wurtzite GaN, nearest-neighbor $\mathrm{F_{i}}$–$\mathrm{As_{N}}$ pair by DFT-r2SCAN (remark: As_N–F_i can rearrange into a lower defect; F_i can rearrange into a lower defect) → binding energy (positive if they attract) (As_N(0) + F_i(-1) → As_N–F_i(-1)) -0.02 eV
monoclinic ZrO$_{2}$, nearest-neighbor $\mathrm{Sc_{Zr}}$–$\mathrm{Al_{Zr}}$ pair by DFT-r2SCAN → binding energy (positive if they attract) (Al_Zr(-1) + Sc_Zr(-1) → Al_Zr–Sc_Zr(-2)) -0.09 eV
zircon-type HfSiO$_{4}$, nearest-neighbor $\mathrm{La_{Hf}}$–$\mathrm{B_{Si}}$ pair by DFT-HSE06 → binding energy (positive if they attract) (Fermi level at mid-gap) -0.08 eV, binding energy (positive if they attract) (Fermi level at the conduction band's bottom) -0.08 eV, binding energy (positive if they attract) (between neutral defects) 1.71 eV
α-Al$_{2}$O$_{3}$ (R$\bar{3}$c, No. 167), nearest-neighbor $\mathrm{N_{O}}$–$\mathrm{Ca_{Al}}$ pair by DFT-HSE06 (remark: the host may rearrange around Ca_Al–N_O(+2)) → binding energy (positive if they attract) (Ca_Al(0) + N_O(+2) → Ca_Al–N_O(+2)) 3.09 eV
β-Ga$_{2}$O$_{3}$, nearest-neighbor $\mathrm{Li_{Ga}}$–$\mathrm{Be_{Ga}}$ pair by DFT-HSE06 → binding energy (positive if they attract) (Be_Ga(0) + Li_Ga(0) → Be_Ga–Li_Ga(0)) 0.58 eV, binding energy (positive if they attract) (Be_Ga(-1) + Li_Ga(0) → Be_Ga–Li_Ga(-1)) 0.53 eV, binding energy (positive if they attract) (Be_Ga(-1) + Li_Ga(-1) → Be_Ga–Li_Ga(-2)) -0.02 eV, binding energy (positive if they attract) (Be_Ga(-1) + Li_Ga(-2) → Be_Ga–Li_Ga(-3)) -0.70 eV
α-quartz GeO2 (P3121), Y on Ge's site next to interstitial H by DFT-HSE06 (remark: Y_Ge can rearrange into a lower defect) → binding energy (positive if they attract) (Y_Ge(0) + H_i(+1) → Y_Ge–H_i(+1)) 1.06 eV, binding energy (positive if they attract) (Y_Ge(-1) + H_i(+1) → Y_Ge–H_i(0)) 1.55 eV
monoclinic HfO$_{2}$, nearest-neighbor $\mathrm{Cu_{i}}$–$\mathrm{Al_{Hf}}$ pair by DFT-r2SCAN → binding energy (positive if they attract) (Al_Hf(0) + Cu_i(+3) → Al_Hf–Cu_i(+3)) 1.24 eV, binding energy (positive if they attract) (Al_Hf(0) + Cu_i(+2) → Al_Hf–Cu_i(+2)) 1.89 eV, binding energy (positive if they attract) (Al_Hf(-1) + Cu_i(+2) → Al_Hf–Cu_i(+1)) 1.45 eV, binding energy (positive if they attract) (Al_Hf(-1) + Cu_i(+1) → Al_Hf–Cu_i(0)) 1.03 eV, binding energy (positive if they attract) (Al_Hf(-1) + Cu_i(-1) → Al_Hf–Cu_i(-2)) 0.26 eV